[PET-MAD-S 1.6 (machine-learned potential)] Hf2TiN3 in P-3m1, trigonal: unit cell volume (Z = 1) = 65.85 Å³
[r²SCAN+rVV10] M'-type gadolinium tantalate: conventional cell volume = 149.9 Å³, number of atoms in the cell = 12, volume per atom = 12.49 Å³
[revPBE] V2AlC MAX phase in P63/mmc: unit cell volume = 97.36 Å³, number of atoms in the cell = 8, volume per atom = 12.17 Å³
[PBEsol] VCoSi in Pnma, orthorhombic: cell volume = 139.9 Å³, number of formula units Z = 4
[r2SCAN] LiMgNbVO4 in Pnma, orthorhombic: unit cell volume = 304.3 Å³, number of atoms in the cell = 32
[PBE] Sc2TiS4Cl2 in I4/mmm: volume of the conventional unit cell (Z = 2) = 519.4 Å³, volume per atom = 28.85 Å³
[r²SCAN+rVV10] Rb4CdP2 in R-3m, rhombohedral: volume of the conventional unit cell (hexagonal axes, Z = 3) = 831.4 Å³, volume per atom = 39.59 Å³
[OFR2] MgNi3O4 in Pm-3n, cubic: conventional cell volume = 146.1 Å³, number of atoms in the cell = 16